monoclinic ordered Hf<sub>0.5</sub>Zr<sub>0.5</sub>Cl<sub>4</sub> (P2) | PBE+D3(BJ) | mixing energy relative to HfCl<sub>4</sub> and ZrCl<sub>4</sub> in the P2/c structure -0.109 meV atom⁻¹